Calculated properties

orthorhombic SnGaCu6 (Pmm2) was studied in DFT (r2SCAN), where its energy above the convex hull equals 32 meV per atom, its E_coh equals 3.71 eV per atom, its DOS at the Fermi level equals 0.28 per eV per atom, its Sommerfeld parameter γ from the bare DOS at E_F equals 5.28 mJ/(mol K²), its density ρ equals 9.03 g cm⁻³ and its heat of formation with spin-orbit effects included equals -0.024 eV per atom.
orthorhombic In2RuY3 (Cmmm) was studied in DFT (r2SCAN), where its energy above the convex hull equals 30 meV per atom, its E_coh equals 4.44 eV per atom, its DOS at the Fermi level equals 0.41 per eV per atom, its Sommerfeld parameter γ from the bare DOS at E_F equals 5.88 mJ/(mol K²) and its density ρ equals 6.86 g cm⁻³.
Within DFT (r2SCAN), Au6ZnSb (P4/mmm) is found to have an energy above the convex hull of 96 meV per atom, an E_coh of 3.06 eV per atom, a DOS at the Fermi level of 0.33 per eV per atom, a Sommerfeld parameter γ from the bare DOS at E_F of 6.24 mJ/(mol K²), a density ρ of 15.64 g cm⁻³ and a heat of formation with spin-orbit effects included of 0.014 eV per atom.
rhombohedral Sn4Pd2Sb (R-3m) was studied in DFT (r2SCAN), where its energy above the convex hull equals 77 meV per atom, its E_coh equals 3.62 eV per atom, its DOS at the Fermi level equals 0.48 per eV per atom, its Sommerfeld parameter γ from the bare DOS at E_F equals 7.98 mJ/(mol K²), its density ρ equals 7.96 g cm⁻³ and its heat of formation with spin-orbit effects included equals -0.211 eV per atom.
orthorhombic YbCsGeS3 (Cmcm) was studied in r2SCAN+rVV10, where its energy above the convex hull equals 99 meV per atom, its E_coh equals 4.12 eV per atom, its DOS at the Fermi level equals 0.81 per eV per atom, its Sommerfeld parameter γ from the bare DOS at E_F equals 11.46 mJ/(mol K²), its density ρ equals 4.62 g cm⁻³ and its heat of formation with spin-orbit effects included equals -1.394 eV per atom.
Within DFT (r2SCAN), tetragonal Ga2Cu4TiSc (P4/mmm) is found to have an energy above the convex hull of 10 meV per atom, an E_coh of 4.09 eV per atom, a DOS at the Fermi level of 0.25 per eV per atom, a Sommerfeld parameter γ from the bare DOS at E_F of 4.72 mJ/(mol K²) and a density ρ of 7.32 g cm⁻³.
Within DFT (r2SCAN), YNiAl3 (Pnma) is found to have an energy above the convex hull of 0.0 meV per atom, an E_coh of 4.54 eV per atom, a DOS at the Fermi level of 0.37 per eV per atom, a Sommerfeld parameter γ from the bare DOS at E_F of 4.35 mJ/(mol K²) and a density ρ of 4.38 g cm⁻³.
Within r2SCAN+rVV10, monoclinic PtBa6Sb2N (P2_1/c) is found to have an energy above the convex hull of 91 meV per atom, an E_coh of 3.98 eV per atom, a DOS at the Fermi level of 0.29 per eV per atom, a Sommerfeld parameter γ from the bare DOS at E_F of 6.8 mJ/(mol K²), a density ρ of 5.76 g cm⁻³ and a heat of formation with spin-orbit effects included of -0.979 eV per atom.
hexagonal Ga2Ni3Y (P6/mmm) was studied in DFT (r2SCAN), where its energy above the convex hull equals 9 meV per atom, its E_coh equals 4.52 eV per atom, its DOS at the Fermi level equals 0.50 per eV per atom, its Sommerfeld parameter γ from the bare DOS at E_F equals 7.02 mJ/(mol K²) and its density ρ equals 7.65 g cm⁻³.
monoclinic FeAg2K3F9 (C2/m) was studied in r2SCAN+U, where its energy above the convex hull equals 17 meV per atom, its DOS at the Fermi level equals 0.12 per eV per atom, its Sommerfeld parameter γ from the bare DOS at E_F equals 4.3 mJ/(mol K²) and its density ρ equals 3.99 g cm⁻³.
Within DFT (r2SCAN), monoclinic AlCu2Se3 (Cc) is found to have an energy above the convex hull of 0.0 meV per atom, an E_coh of 3.73 eV per atom, a DOS at the Fermi level of 0.52 per eV per atom, a Sommerfeld parameter γ from the bare DOS at E_F of 7.44 mJ/(mol K²) and a density ρ of 5.10 g cm⁻³.
Fe2W Laves phase was studied in DFT (r2SCAN), where its energy above the convex hull equals 133 meV per atom, its E_coh equals 5.63 eV per atom, its DOS at the Fermi level equals 0.66 per eV per atom, its Sommerfeld parameter γ from the bare DOS at E_F equals 4.71 mJ/(mol K²), its density ρ equals 12.68 g cm⁻³ and its heat of formation with spin-orbit effects included equals 0.139 eV per atom.
orthorhombic Zr3GeAs2 (Immm) was studied in DFT (r2SCAN), where its energy above the convex hull equals 30 meV per atom, its E_coh equals 5.60 eV per atom, its DOS at the Fermi level equals 0.46 per eV per atom, its Sommerfeld parameter γ from the bare DOS at E_F equals 6.48 mJ/(mol K²) and its density ρ equals 6.74 g cm⁻³.
orthorhombic Pd2Mg (Pnma) was studied in DFT (r2SCAN), where its energy above the convex hull equals 0.0 meV per atom, its E_coh equals 3.89 eV per atom, its DOS at the Fermi level equals 0.20 per eV per atom, its Sommerfeld parameter γ from the bare DOS at E_F equals 1.41 mJ/(mol K²) and its density ρ equals 8.58 g cm⁻³.
Within DFT (r2SCAN), orthorhombic YLaGe2 (Amm2) is found to have an energy above the convex hull of 50 meV per atom, an E_coh of 4.87 eV per atom, a DOS at the Fermi level of 0.55 per eV per atom, a Sommerfeld parameter γ from the bare DOS at E_F of 5.20 mJ/(mol K²) and a density ρ of 6.19 g cm⁻³.
orthorhombic Ru2NaO4 (Pnma) was studied in DFT (r2SCAN), where its energy above the convex hull equals 6 meV per atom, its E_coh equals 4.87 eV per atom, its DOS at the Fermi level equals 0.28 per eV per atom, its Sommerfeld parameter γ from the bare DOS at E_F equals 4.62 mJ/(mol K²) and its density ρ equals 6.46 g cm⁻³.
tetragonal AgBaLiAs2 (I-4m2) was studied in DFT (r2SCAN), where its energy above the convex hull equals 0.0 meV per atom, its E_coh equals 3.27 eV per atom, its DOS at the Fermi level equals 0.11 per eV per atom, its Sommerfeld parameter γ from the bare DOS at E_F equals 1.30 mJ/(mol K²) and its density ρ equals 5.87 g cm⁻³.
Within DFT (r2SCAN), hexagonal MgY2C (P6_3/mmc) is found to have an energy above the convex hull of 27 meV per atom, an E_coh of 4.69 eV per atom, a DOS at the Fermi level of 0.43 per eV per atom, a Sommerfeld parameter γ from the bare DOS at E_F of 4.04 mJ/(mol K²) and a density ρ of 3.71 g cm⁻³.
Within DFT (r2SCAN), tetragonal Ag9Cu (P4/mmm) is found to have an energy above the convex hull of 26 meV per atom, an E_coh of 2.95 eV per atom, a DOS at the Fermi level of 0.26 per eV per atom, a Sommerfeld parameter γ from the bare DOS at E_F of 6.2 mJ/(mol K²) and a density ρ of 10.28 g cm⁻³.
orthorhombic RuPaB4 (Cmmm) was studied in DFT (r2SCAN), where its energy above the convex hull equals 0.0 meV per atom, its E_coh equals 6.90 eV per atom, its DOS at the Fermi level equals 0.40 per eV per atom, its Sommerfeld parameter γ from the bare DOS at E_F equals 5.70 mJ/(mol K²), its density ρ equals 10.03 g cm⁻³ and its heat of formation with spin-orbit effects included equals -0.671 eV per atom.
IrPd2Bi4 (C2/m) was studied in DFT (r2SCAN), where its energy above the convex hull equals 52 meV per atom, its E_coh equals 3.64 eV per atom, its DOS at the Fermi level equals 0.42 per eV per atom, its Sommerfeld parameter γ from the bare DOS at E_F equals 7.00 mJ/(mol K²), its density ρ equals 12.2 g cm⁻³ and its heat of formation with spin-orbit effects included equals -0.080 eV per atom.
Within DFT (r2SCAN), cubic PtNiHfMg (F-43m) is found to have an energy above the convex hull of 64 meV per atom, an E_coh of 5.32 eV per atom, a DOS at the Fermi level of 0.46 per eV per atom, a Sommerfeld parameter γ from the bare DOS at E_F of 4.32 mJ/(mol K²), a density ρ of 11.91 g cm⁻³ and a heat of formation with spin-orbit effects included of -0.713 eV per atom.
Within DFT (r2SCAN), rhombohedral TaZr3Ca4N8 (R-3m) is found to have an energy above the convex hull of 0.0 meV per atom, an E_coh of 6.17 eV per atom, a DOS at the Fermi level of 0.13 per eV per atom, a Sommerfeld parameter γ from the bare DOS at E_F of 5.0 mJ/(mol K²), a density ρ of 5.85 g cm⁻³ and a heat of formation with spin-orbit effects included of -1.695 eV per atom.
Within DFT (r2SCAN), orthorhombic AlGaAgZr (Pmmm) is found to have an energy above the convex hull of 82 meV per atom, an E_coh of 4.15 eV per atom, a DOS at the Fermi level of 0.33 per eV per atom, a Sommerfeld parameter γ from the bare DOS at E_F of 3.08 mJ/(mol K²) and a density ρ of 7.00 g cm⁻³.
Hg2ZnO3 (Cmc21) was studied in DFT (r2SCAN), where its energy above the convex hull equals 115 meV per atom, its E_coh equals 2.52 eV per atom, its DOS at the Fermi level equals 0.02 per eV per atom, its Sommerfeld parameter γ from the bare DOS at E_F equals 0.30 mJ/(mol K²), its density ρ equals 9.26 g cm⁻³ and its heat of formation with spin-orbit effects included equals -0.696 eV per atom.
Within DFT (r2SCAN), Rh3Si (I4/mcm) is found to have an energy above the convex hull of 45 meV per atom, an E_coh of 5.76 eV per atom, a DOS at the Fermi level of 0.80 per eV per atom, a Sommerfeld parameter γ from the bare DOS at E_F of 7.56 mJ/(mol K²) and a density ρ of 10.49 g cm⁻³.
tetragonal AuSr3Ba4 (P4/mmm) was studied in DFT (r2SCAN), where its energy above the convex hull equals 36 meV per atom, its E_coh equals 2.32 eV per atom, its DOS at the Fermi level equals 0.78 per eV per atom, its Sommerfeld parameter γ from the bare DOS at E_F equals 14.80 mJ/(mol K²), its density ρ equals 3.95 g cm⁻³ and its heat of formation with spin-orbit effects included equals -0.199 eV per atom.
Within r2SCAN+rVV10, monoclinic Pd3NiTe8 (C2/m) is found to have an energy above the convex hull of 4 meV per atom, an E_coh of 3.51 eV per atom, a DOS at the Fermi level of 0.48 per eV per atom, a Sommerfeld parameter γ from the bare DOS at E_F of 13.6 mJ/(mol K²), a density ρ of 8.06 g cm⁻³ and a heat of formation with spin-orbit effects included of -0.314 eV per atom.
Within DFT (r2SCAN), HfAs2 (Pnma) is found to have an energy above the convex hull of 0.0 meV per atom, an E_coh of 4.88 eV per atom, a DOS at the Fermi level of 0.09 per eV per atom, a Sommerfeld parameter γ from the bare DOS at E_F of 0.63 mJ/(mol K²), a density ρ of 9.66 g cm⁻³ and a heat of formation with spin-orbit effects included of -0.839 eV per atom.
Within r2SCAN+rVV10, NbW3Te6Se2 (Pmm2) is found to have an energy above the convex hull of 44 meV per atom, an E_coh of 4.67 eV per atom, a DOS at the Fermi level of 0.30 per eV per atom, a Sommerfeld parameter γ from the bare DOS at E_F of 8.4 mJ/(mol K²), a density ρ of 8.75 g cm⁻³ and a heat of formation with spin-orbit effects included of -0.283 eV per atom.
monoclinic Zn2Au8Si (Cm) was studied in DFT (r2SCAN), where its energy above the convex hull equals 43 meV per atom, its E_coh equals 3.25 eV per atom, its DOS at the Fermi level equals 0.22 per eV per atom, its Sommerfeld parameter γ from the bare DOS at E_F equals 5.6 mJ/(mol K²), its density ρ equals 15.01 g cm⁻³ and its heat of formation with spin-orbit effects included equals -0.077 eV per atom.
Hf4MnPd15 (P4/mmm) was studied in DFT (r2SCAN), where its energy above the convex hull equals 0.0 meV per atom, its E_coh equals 5.30 eV per atom, its DOS at the Fermi level equals 0.16 per eV per atom, its Sommerfeld parameter γ from the bare DOS at E_F equals 7.4 mJ/(mol K²), its density ρ equals 12.57 g cm⁻³ and its heat of formation with spin-orbit effects included equals -0.793 eV per atom.